We ran r²SCAN on Ca₂Pd₃Ga (R3̄m) and found that its cell volume (hexagonal axes, Z = 3) is 337.3 Å³ and its volume per atom is 18.74 Å³.
When CaIn₂Ga₂ (I4/mmm) is calculated with GGA-PBEsol, the unit cell volume is 232.9 Å³ and the number of formula units Z is 2.
We ran PET-OMat-S (machine-learned potential) on YMn₆Sn₄Ge₂ (P6/mmm) and found that its cell volume V (13 atoms) is 216.2 Å³ and its volume per atom is 16.63 Å³.
We ran HSE on PbWO3 (Pm-3m) and found that its volume of the unit cell is 63.43 Å³ and its number of atoms in the cell is 5.
When FrLiHgTeSe (C222₁) is calculated with GGA-PBEsol, the unit cell volume (20 atoms) is 617.5 Å³ and the volume per atom is 30.88 Å³.
We ran PBE+D3(BJ) on In2SeS (P63mc) and found that its conventional cell volume is 222.2 Å³ and its number of formula units Z is 2.
We ran TM on InSH (P6̄m2) and found that its unit cell volume is 42.76 Å³ and its number of formula units Z is 1.
We ran r2SCAN+rVV10 on Sn₂Pb₂STe₂Se (Pm) and found that its volume of the unit cell is 242.8 Å³, its number of formula units Z is 1 and its volume per atom is 30.35 Å³.
When HfTa₂W₃ (Amm2) is calculated with GGA-PBEsol, the conventional cell volume (12 atoms) is 203.6 Å³.
We ran r²SCAN on TaGaAl2 (I-4m2) and found that its cell volume (Z = 2) is 124.0 Å³.
We ran rVV10 on PdPbS₄ (C2/m) and found that its cell volume V is 262.5 Å³, its number of formula units Z is 2 and its volume per atom is 21.87 Å³.
We ran DFT-LDA on BaSrZn₂ (R3m) and found that its cell volume V (hexagonal axes) is 397.9 Å³, its number of formula units Z is 3 and its volume per atom is 33.16 Å³.
When BaTeF₆ (P2₁2₁2₁) is calculated with r²SCAN, the unit cell volume is 474.6 Å³ and the number of atoms in the cell is 32.
We ran DFT-LDA on In₄BPAs₄ (Imm2) and found that its conventional cell volume is 476.1 Å³, its number of formula units Z is 2 and its volume per atom is 23.81 Å³.
When Rh₅Fe (P4/mmm) is calculated with MACE-MPA-0 (machine-learned potential) (remark: not the ground state), the volume of the conventional unit cell is 83.58 Å³ and the number of formula units Z is 1.
We ran r²SCAN on La3Pd3Ga8 (Immm) and found that its cell volume is 548.8 Å³, its number of atoms in the cell is 28 and its volume per atom is 19.60 Å³.
When Ba₂TlP₂ (Cmc2₁) is calculated with PET-OMat-S (machine-learned potential), the cell volume (Z = 4) is 671.3 Å³.
We ran GGA-PBEsol on MgCd₄O₅ (I4̄) and found that its conventional cell volume (20 atoms) is 303.0 Å³.
We ran GFN1-xTB (tight binding) on Nb₄NiPdS₈ (P1̄) and found that its conventional cell volume (14 atoms) is 230.1 Å³.
When CsKHg₂Sb₂ (P3̄m1) is calculated with r2SCAN+rVV10, the volume of the unit cell (6 atoms) is 217.3 Å³.
We ran r2SCAN+D3(BJ) on Zr₂TaIr (Cmmm) and found that its volume of the conventional unit cell is 149.8 Å³ and its number of formula units Z is 2.
When Cu2Cr2B2O11 (C2/m) is calculated with GGA-PBE, the unit cell volume is 514.1 Å³ and the number of atoms in the cell is 34.
We ran r2SCAN+U on CaCrP₂O₇ (Cc) and found that its cell volume V (Z = 4) is 540.8 Å³.
We ran r²SCAN on germanium(IV) nitride (I4̄3d) and found that its volume of the unit cell is 316.1 Å³ and its number of formula units Z is 4.
We ran r²SCAN on NiZr₇Te₁₄ (P3) and found that its volume of the conventional unit cell (Z = 1) is 666.8 Å³.
When NaCaLaN2 (P3m1) is calculated with r2SCAN+rVV10, the unit cell volume is 84.30 Å³, the number of formula units Z is 1 and the volume per atom is 16.86 Å³.
We ran r2SCAN+rVV10 on MnTa₉Nb₂S₆ (Pma2) and found that its unit cell volume (36 atoms) is 617.0 Å³.
We ran GGA-PBE on Al₃Ga₂As₃Sb₂ (R3m) and found that its conventional cell volume (hexagonal axes) is 783.8 Å³ and its number of atoms in the cell is 30.
We ran r²SCAN on ZrRhPdAu (Pmmm) and found that its unit cell volume is 65.13 Å³, its number of atoms in the cell is 4 and its volume per atom is 16.28 Å³.
We ran GGA-PBEsol on Ge2Si2C (R3m) and found that its cell volume V (hexagonal axes) is 507.2 Å³, its number of atoms in the cell is 30 and its volume per atom is 16.91 Å³.
When K2Fe2(SO4)3 (P212121) is calculated with r2SCAN+U, the unit cell volume (Z = 4) is 1000 Å³.
When Hf₂Ta₃WSn₂ (Pm) is calculated with GGA-PBEsol, the volume of the unit cell (Z = 1) is 154.4 Å³.